Computed values

r²SCAN gives Ta2NiPd6 in Fmmm a Ni quadrupolar coupling magnitude of 15.4 MHz and a highest ν_NQR(Ni) of 7.82 MHz.
r²SCAN gives orthorhombic lanthanum gold gallium oxide La4AuGaO in #63 an O quadrupolar coupling magnitude of 2.21 MHz and a highest ν_NQR(O) of 0.662 MHz.
r²SCAN gives hexagonal Gd-Cu-Zn compound GdCu2Zn3 in #191 a Cu quadrupolar coupling magnitude of 12.4 MHz, a highest ν_NQR(Cu) of 6.19 MHz, a V_zz at the Zn nucleus of -3.50 ×10²¹ V/m², an EFG asymmetry parameter η at the Zn site of 0.69, a Zn quadrupolar coupling magnitude of 10.3 MHz and a highest ν_NQR(Zn) of 2.87 MHz.
r²SCAN predicts that orthorhombic magnesium ruthenium antimonide MgRuSb in #62 has a Ru quadrupolar coupling magnitude of 33.5 MHz, a highest ν_NQR(Ru) of 9.38 MHz, a V_zz at the Sb nucleus of 16.0 ×10²¹ V/m², an EFG asymmetry parameter η at the Sb site of 0.40, a Sb quadrupolar coupling magnitude of 211 MHz and a highest ν_NQR(Sb) of 61.4 MHz.
r²SCAN gives GaNbO4 in Pnc2 a Nb quadrupolar coupling magnitude of 99.1 MHz and a highest ν_NQR(Nb) of 16.4 MHz.
r²SCAN predicts that orthorhombic calcium platinum boride CaPt5B2 in #71 has a B quadrupolar coupling magnitude of 1.48 MHz and a highest ν_NQR(B) of 0.751 MHz.
r²SCAN predicts that YCuSbO in P4/nmm has an O quadrupolar coupling magnitude of 0.668 MHz and a highest ν_NQR(O) of 0.200 MHz.
r²SCAN gives tetragonal Nb-V-Sn compound NbV2Sn in #123 a V quadrupolar coupling magnitude of 4.88 MHz, a highest ν_NQR(V) of 1.04 MHz, a V_zz at the Sn nucleus of -12.2 ×10²¹ V/m² and an EFG asymmetry parameter η at the Sn site of 0.00.
r2SCAN+U predicts that tetragonal CaSmCuO3Cl in #129 has a Cu quadrupolar coupling magnitude of 40.8 MHz, a highest ν_NQR(Cu) of 20.4 MHz, a V_zz at the Cl nucleus of 0.122 ×10²¹ V/m², an EFG asymmetry parameter η at the Cl site of 0.00, a Cl quadrupolar coupling magnitude of 0.242 MHz and a highest ν_NQR(Cl) of 0.121 MHz.
r2SCAN+rVV10 predicts that C13H13Cl2CuN3OS in P-1 has an O quadrupolar coupling magnitude of 7.21 MHz, a highest ν_NQR(O) of 1.93 MHz, a V_zz at the S nucleus of -25.2 ×10²¹ V/m², an EFG asymmetry parameter η at the S site of 0.68, a S quadrupolar coupling magnitude of 42.4 MHz and a highest ν_NQR(S) of 22.7 MHz.
r²SCAN predicts that orthorhombic Sr-Cu-In compound Sr2CuIn in #38 has an In quadrupolar coupling magnitude of 52.6 MHz and a highest ν_NQR(In) of 8.75 MHz.
r²SCAN gives hexagonal scandium vanadium boride ScVB4 in #191 a V quadrupolar coupling magnitude of 1.05 MHz, a highest ν_NQR(V) of 0.225 MHz, a V_zz at the B nucleus of 0.32 ×10²¹ V/m², an EFG asymmetry parameter η at the B site of 0.00, a B quadrupolar coupling magnitude of 0.317 MHz and a highest ν_NQR(B) of 0.158 MHz.
r²SCAN predicts that tetragonal Zr-Pd-Cu compound Zr2Pd9Cu in #123 has a Cu quadrupolar coupling magnitude of 2.25 MHz and a highest ν_NQR(Cu) of 1.12 MHz.